Calculated properties

Calculations on RhCo in R$\bar{3}$m with GGA-PBEsol yield a unit cell volume (hexagonal axes, 6 atoms) of 73.30 Å³ and a volume per atom of 12.22 Å³.

With r²SCAN, we obtain for sodium lutetium fluoride in R$\bar{3}$m a volume of the conventional unit cell (hexagonal axes) of 238.9 Å³ and a number of formula units Z of 3.

Calculations on SiGeO$_4$ in C222$_1$ with PBE+D3(BJ) yield a unit cell volume (24 atoms) of 332.1 Å³.

Calculations on InGa$_3$P$_2$As$_2$ in Cm with MACE-MPA-0+D3(BJ) (machine-learned potential) yield a cell volume V (32 atoms) of 735.5 Å³.

Calculations on Gd$_3$S$_2$F$_4$ in I4/mmm with PET-OMat-S (machine-learned potential) yield a cell volume of 304.5 Å³, a number of formula units Z of 2 and a volume per atom of 16.92 Å³.

Calculations on Ba$_4$PtPd in C2/m with GGA-PBEsol yield a unit-cell volume of 514.2 Å³ and a number of formula units Z of 2.

With rVV10, we obtain for MnAsSe$_4$ in C2/m a unit cell volume (12 atoms) of 273.7 Å³.

Calculations on ErSb2O4Cl in P4/mmm with r²SCAN yield a conventional cell volume (Z = 1) of 124.2 Å³.